Calculated properties

| formula | space group | method | remark | total spin moment [μB per formula unit] |
|---|---|---|---|---|
| monoclinic Fe4VO8 | C2/m | r2SCAN+U | - | 1.00 |
| Ba3V4O13 | C2/c | PBEsol | - | 0.00 |
| W23Sn3Bi3 | P4mm | r2SCAN+rVV10 | - | 0.00 |
| Cs2NaAmBr6 | Fm-3m | r2SCAN+rVV10 | - | 6.0 |
| tetragonal ZnBiSb | P4_12_12 | r2SCAN | - | 0.00 |
| monoclinic AuTaWTe5 | P2/m | r2SCAN+rVV10 | - | 0.00 |
| cubic MnFeNi6 | Fm-3m | LDA | - | 9.37 |
| SrRu2Al9 | P6/mmm | r2SCAN | - | 0.00 |
| LaNiO2 | P4/mmm | r2SCAN+U | - | 0.00 |
| orthorhombic CrSBr (chromium sulfide bromide) | Pmmn | LDA | - | 3.0 |
| orthorhombic Y2InN | Cmcm | r2SCAN | the magnetic order is undecided | 0.61 |
| cubic LaCu3Fe4O12 | Im-3 | PBE | - | 11.04 |
| monoclinic HfTiNbVN4 | P2/m | PBEsol | - | 0.40 |
| Na2H2F3(HF2) | P2 | HSE06 | - | 0.00 |
| FeRh2Pb | I4/mmm | PBEsol | another spin order may be lower | 3.82 |
| hexagonal FeCN2 (iron carbodiimide) | P-6m2 | AM05 | - | 0.00 |
| monoclinic K2PuO2F4 | C2/m | r2SCAN | - | 2.00 |
| orthorhombic KTl2CrO3 | Pnma | r2SCAN | another spin order may be lower | 2.92 |
| Li2Sr | P63/mmc | r2SCAN | - | 0.00 |
| monoclinic LiGe2N3 | Cc | r2SCAN | - | 0.00 |
| monoclinic La2NdYPd4 | Cm | PBEsol | another spin order may be lower | 3.64 |
| ZrCl2F | Cmcm | r2SCAN+D4 | - | 0.00 |
| hexagonal Ru14B9 | P6_3/mmc | r2SCAN | - | 0.00 |
| monoclinic VPd6Au2 | C2/m | SOGGA | another spin order may be lower | 0.74 |